Formula, Space group, Theory, Remark, Net moment per formula unit [μB]
orthorhombic barium germanate, -, DFT (r2SCAN), -, 0.00
L10 iron platinum, "P4/mmm, #123", DFT (LDA), -, 3.18
zircon-type yttrium orthovanadate, -, r2SCAN+U, -, 0.00
Bi2Ca2Sr2O, "I4/mmm, #139", DFT (r2SCAN), -, 0.00
BiBa4SbO, "I4mm, #107", r2SCAN+rVV10, -, 0.00
Ac3GeSe2, "Immm, #71", DFT (r2SCAN), -, 0.00
CoPtAg2Al4, P4mm, DFT (r2SCAN), "doubtful: the run may have ended in a false, metastable or unconverged electronic or spin state", 0.00
Zn2EuNa, "P4/mmm, #123", DFT (PBEsol), not the ground state, 7.13